{"compound": "Li2CaGeO4", "space_group": "I-42m", "method": "r2SCAN meta-GGA", "maximum thickness-mode coupling k_t² for longitudinal bulk acoustic waves [%]": 7.8, "largest d_33 over all crystal orientations [pC/N]": 11.4, "e_33,max [C m⁻²]": 1.08, "largest transverse piezoelectric stress coefficient e31,f of a film clamped in plane [C m⁻²]": 1.75, "highest longitudinal piezoelectric g constant [mV m/N]": 109.2, "max. harvester FoM e31,f²/ε [GPa]": 29.2}
{"compound": "MgFe3Cr8O16", "space_group": "P-4m2", "method": "r²SCAN+U, with HSE06's ε∞", "maximum thickness-mode coupling k_t² for longitudinal bulk acoustic waves [%]": 0.0, "highest longitudinal piezoelectric g constant [mV m/N]": 4.3, "max. harvester FoM e31,f²/ε [GPa]": 0.2, "highest piezoelectric coupling k² for thickness-shear vibration [%]": 0.1}